First-principles data

compound, space group, functional, result
monoclinic La2NiRhO6, #12, r2SCAN+U, ΔE_hull 10 meV per atom; density of states at the Fermi level 0.08 per eV per atom; γ_bare 1.8 mJ/(mol K²); D_calc 7.27 g/cm³
tetragonal Mg4Sb2N, #139, DFT-r2SCAN, ΔE_hull 80 meV per atom; E_coh 2.97 eV per atom; density of states at the Fermi level 0.41 per eV per atom; γ_bare 6.72 mJ/(mol K²); D_calc 4.35 g/cm³; E_form (SOC) -0.587 eV per atom